- ordered GeSe0.8S0.2 in R3m: r2SCAN+rVV10 shear modulus 27 GPa, Young's modulus 66 GPa
- Imm2 Cu2GeTe3(101) on Cmcm FeAl6(001): r2SCAN+rVV10 work of separation 1.85 J/m², shortest distance across 2.28 Å, contact potential 0.393 eV
- GaIrZr2 in P2_1/m: r²SCAN elastic constant (C44) 92.6 GPa, elastic constant (C55) 49.3 GPa, elastic constant (C66) 91.5 GPa, elastic constant (C15) 31.3 GPa, elastic constant (C25) -5.5 GPa, elastic constant (C35) 1.3 GPa
- GaB2P3 in P3m1, (0001) in-plane biaxial strain of -0.8%: PET-MAD-S 1.6 (machine-learned potential) energy relative to the unstrained cell 1.547 meV/atom, mean in-plane stress, positive in tension -2.230 GPa
- Ir(001) on ZrO2(111) (baddeleyite structure): r2SCAN+rVV10 (remark: this method failed a lab check: a work of adhesion's change between two substrates) work of separation 1.63 J/m², work of adhesion (at most twice the metal's surface energy) 1.63 J/m², contact angle 123 degrees
- Sr2Pt3AgGa4 in P-4m2: r²SCAN states at the Fermi level per eV per atom of its element (Sr 4d) 0.49, states at the Fermi level per eV per atom of its element (Pt 5d) 0.30, states at the Fermi level per eV per atom of its element (Ag 4d) 0.074, states at the Fermi level per eV per atom of its element (Ga 4s) 0.070, states at the Fermi level per eV per atom of its element (Ga 4p) 0.55
- PtAgNi8La4Sb6 in I-42m: SevenNet-0 (machine-learned potential) (remark: without LO-TO splitting) top optical phonon 231 cm-1
- IrCoV2 in P4/mmm: r²SCAN mean Bader charge (V) 1.02 e, mean Bader charge (Co) -0.44 e, mean Bader charge (Ir) -1.60 e
- V5Ge in P4_2/mmc, double counting: fixed, bands: pbesol, kelvin: 600: PBEsol+DMFT at 600 K with a fixed double counting magnetic ions' share of the states at the poorer edge of the gap by DMFT, taken as 0 if there is no gap or a wide band sets it 0.00 %
- P6/mmm LaZn5(10-10) on Fm-3m MgO(100): r2SCAN+rVV10 shortest distance across 2.11 Å, interface dipole 1.79 eV
- Zn3In2MoO9 in Cmcm: HSE06 net moment 0.00 μB/atom
- ordered WVS2.5Te1.5 in Pm, neutral S-on-W antisite (3-fold site), 24 atoms per supercell: EV93 density of states within about 0.4 eV of the Fermi level 0.376 states/eV per atom
- MgAlO(PO4) in P21/c: r²SCAN rms displacement at 298 K (P, a) 0.067 Å, rms displacement at 298 K (P, b) 0.065 Å, rms displacement at 298 K (P, c) 0.071 Å, rms displacement at 298 K (O, a) 0.092 Å, rms displacement at 298 K (O, b) 0.086 Å, rms displacement at 298 K (O, c) 0.090 Å
- BiKCl6 in P1: r2SCAN+rVV10 energy above hull 89 meV/atom, cohesive energy 2.61 eV/atom, density 3.31 g/cm³, formation energy with spin-orbit coupling -1.137 eV/atom
- PtMn in Pm-3m: r²SCAN (remark: not the ground state) net moment 2.30 μB/atom
- RuSrBa2O6 in I4/m: r²SCAN magnetisation 0.15 T, spin polarisation at Fermi level 100 %